First-principles data

Crystal; Space group; Method; Field gradient Vzz (La) [×10²¹ V/m²]; Field gradient's asymmetry (La); Quadrupole coupling size (La) [MHz]; Highest NQR line (La) [MHz]; Field gradient Vzz (Y) [×10²¹ V/m²]; Field gradient's asymmetry (Y)
Ga6YLa; P4/mmm; r²SCAN; 2.92; 0.00; 14.6; 3.12; -2.01; 0.00